Computed values

Ge1 Pd1 in Pmma | PBE | unit cell volume (4 atoms): 72.88 Å³
Au3 Cd1 Y4 in P4/mmm | vdW-DF3-opt1 | conventional cell volume: 185.1 Å³ | number of atoms in the cell: 8 | volume per atom: 23.14 Å³
Ge2 La6 Ni1 S14 in P3 | r2SCAN | unit cell volume: 541.4 Å³ | number of atoms in the cell: 23
ScSbO3 in R-3 | vdW-DF-cx | unit-cell volume (hexagonal axes): 395.1 Å³ | number of atoms in the cell: 30
In5 N3 Sb2 in R-3m | r2SCAN | unit cell volume (hexagonal axes, 30 atoms): 561.0 Å³ | volume per atom: 18.70 Å³
Hf3 Si4 Zr1 in Pmm2 | LDA | unit cell volume: 134.4 Å³ | number of formula units Z: 1
ordered Rb2Zr0.5Ti0.5Sb2 in I222 | HSE06 | unit-cell volume: 851.1 Å³ | number of atoms in the cell: 20 | volume per atom: 42.56 Å³
Co1 Ni3 Si8 in Pm-3m | PET-OMat-S (machine-learned potential) | unit-cell volume: 157.2 Å³ | number of formula units Z: 1
TiSi2O6 in P-31m | MS1 | volume of the unit cell: 78.55 Å³ | number of atoms in the cell: 9
Ca1 Fe1 O5 P1 in C2/c | HSE06 | volume of the unit cell: 367.7 Å³ | number of atoms in the cell: 32
Co6 Fe1 Mn1 in P4/mmm | SevenNet-0 (machine-learned potential) | cell volume V (Z = 1): 87.46 Å³
CoSi in P21/c | r2SCAN | conventional cell volume (Z = 4): 84.37 Å³
C3 Ru1 Sc2 W1 in Cm | r2SCAN | unit-cell volume (14 atoms): 180.3 Å³ | volume per atom: 12.88 Å³
B2 CoFe | PBE | volume of the conventional unit cell (Z = 1): 22.94 Å³
Ca1 O4 S1 in P4/nbm | PBE | conventional cell volume: 145.1 Å³ | number of formula units Z: 2
Nb1 Ta1 W2 in Pm | PBE | volume of the conventional unit cell: 68.24 Å³ | number of formula units Z: 1 | volume per atom: 17.06 Å³